Within PBEsol+DMFT, CoPtFe5 (space group R3m) is found to have a largest lasting moment of a d shell in the paramagnet of 2.262 μB and a largest instantaneous moment of a d shell of 2.631 μB.

Co2HfSnO6 (space group I4122) was studied in r²SCAN+U+rVV10, where its largest atomic moment equals 2.59 μB, its magnetisation equals 0.30 T and its lead of parallel spins over the best other order equals -18 meV per magnetic atom.

CaCuScTe2S (space group Cmcm) was studied in DFT (r2SCAN), where its hole mass (along a) equals 0.20 m_e, its hole mass (along b) equals 0.55 m_e and its hole mass (along c) equals 3.0 m_e.

Cs3Cr2Br9 (space group P63/mmc) was studied in DFT (r2SCAN), where its density equals 4.24 g/cm³, its energy above competing phases equals -62 meV/atom and its cohesive energy equals 3.06 eV/atom.

Within DFT (r2SCAN), Ni2CuAl (space group Cmmm) is found to have a width of hyperbolic range of 0.00 eV and a mean interband ε2 from 800 to 2500 nm of 32.

Ba8MgIn2 (space group Immm) was studied in DFT (r2SCAN), where its mean Bader basin volume (Ba) equals 40.2 Å³, its mean Bader basin volume (Mg) equals 65.2 Å³ and its mean Bader basin volume (In) equals 65.1 Å³.

Y3Au2 (space group P4/mbm) was studied in DFT (r2SCAN) (remark: elastically unstable), where its elastic constant (C11) equals 73.0 GPa, its elastic constant (C12) equals 103 GPa, its elastic constant (C13) equals 62.2 GPa, its elastic constant (C33) equals 102 GPa, its elastic constant (C44) equals 25.7 GPa and its elastic constant (C66) equals 11.0 GPa.

Electrons in Mg2GaPN4 (space group Pmn21) was studied in r²SCAN + spin-orbit coupling, where its highest power factor over relaxation time (300 K) equals 2.5 ×10¹⁰ W/(m K² s), its highest power factor over relaxation time (600 K) equals 6.8 ×10¹⁰ W/(m K² s) and its highest power factor over relaxation time (900 K) equals 12 ×10¹⁰ W/(m K² s).

Na3PmAc2Te6 (space group C2/m) was studied in r²SCAN+rVV10 (remark: 4f levels left out), where its energy above hull equals 7 meV/atom, its density equals 5.66 g/cm³ and its formation energy with spin-orbit coupling equals -1.601 eV/atom.

Ca10Sb4O3 (space group I4/mmm) was studied in DFT (r2SCAN), where its mean interband ε2 from 800 to 2500 nm equals 9.3.

stolzite (lead tungstate) was studied in DFT (r2SCAN), where its elastic constant (C16) equals -13.2 GPa.

Electrons in Cu2ZnSiTe3S (space group Cm) was studied in HSE06 + spin-orbit coupling, where its highest power factor over relaxation time (300 K) equals 3.7 ×10¹⁰ W/(m K² s), its highest power factor over relaxation time (600 K) equals 15 ×10¹⁰ W/(m K² s) and its highest power factor over relaxation time (900 K) equals 29 ×10¹⁰ W/(m K² s).

Ba2CaMg3 (space group P4/mmm) was studied in DFT (r2SCAN) (remark: metallic, and in good metals electrons carry most of the heat), where its bulk over shear modulus equals 1.62, its longitudinal sound speed equals 3.51 km/s, its transverse sound speed equals 2.04 km/s, its mean sound speed equals 2.27 km/s, its Debye temperature equals 200 K and its minimum lattice thermal conductivity equals 0.37 W/(m K).

Within DFT (r2SCAN), MgTi2Fe8Ga (space group R3m) is found to have a bulk modulus of 112 GPa.

The (103) surface of Bi2O2S (space group I4/mmm) (ending in O over Bi, from the bulk band edges) was studied in DFT (r2SCAN), where its surface ionization energy equals 5.3 eV.

The Ba_Cu defect in BaCu6Ge2S8 (space group Pbcm) (site multiplicity 8, Wyckoff letter e, coordinates 0.44 0.59 0.55) was studied in hybrid DFT (HSE06), where its transition level above valence band (+1/-1) equals 1.66 eV and its transition level below conduction band (+1/-1) equals 0.43 eV.

Ca5Pd2As (space group I4/mcm) was studied in DFT (r2SCAN), where its net magnetic moment equals 0.0 μB/atom.

TiMnSi (space group Pnma) was studied in DFT (r2SCAN), where its resistivity times mean free path along worst axis equals 107 ×10⁻¹⁶ Ω m².

Within hybrid DFT (HSE06), Pb5Si3 (space group Cm) is found to have a lowest optical phonon at the zone centre (negative if imaginary) of 17.87 cm⁻¹.

Within DFT (r2SCAN), ZrNiSiP (space group P4/nmm) is found to have a site moments (Ni) of 0.28 μB.

BaAgAuF6 (space group C2) was studied in hybrid DFT (HSE06), where its calculated least direct gap equals 2.01 eV, its calculated band gap with spin-orbit coupling equals 1.92 eV and its calculated least direct gap with spin-orbit coupling equals 2.07 eV.

PbI2 on SnS2 was studied in HSE06 with r²SCAN's spin-orbit shift, where its calculated lower sheet's gap equals 2.46 eV and its calculated upper sheet's gap equals 2.54 eV.

RaSi7P10 (space group P1) was studied in DFT (r2SCAN), where its hole mass (at 4° from [01−1]) equals 0.78 m_e, its hole mass (at 7° from the normal to the bc plane) equals 1.5 m_e and its hole mass (at 7° from [011]) equals 5.7 m_e.

Within DFT (r2SCAN), potassium yttrium carbonate (space group C2/c) is found to have an elastic constant (C46) of 4.8 GPa.